Simulation summary

formula & functional & VBM of the film relative to the substrate [eV] & CBM of the film relative to the substrate [eV] \\
\hline
monoclinic BaBiO$_3$(111) on cubic InAs(110), coincidence cell 2 & r²SCAN+rVV10 with HSE06 band edges & -0.477 & -0.180 \\